DFT results

[r2SCAN] Ba4Bi3O11 (#38): least plasma energy over polarisations = 0.30 eV, ratio of the second-greatest to the greatest of the three principal plasma energies = 0.98, share of sunlight that a flat surface absorbs = 82 %, transmittance of daylight through a film 10 nm thick = 75 %, plasmonic quality −ε1/ε2 at 633 nm = 0.00, reflectance at 633 nm = 16 %
[r2SCAN] NaCu3S8 (#148): least plasma energy over polarisations = 2.84 eV, ratio of the second-greatest to the greatest of the three principal plasma energies = 1, share of sunlight that a flat surface absorbs = 54 %, transmittance of daylight through a film 10 nm thick = 86 %, plasmonic quality −ε1/ε2 at 633 nm = 0.05, reflectance at 633 nm = 21 %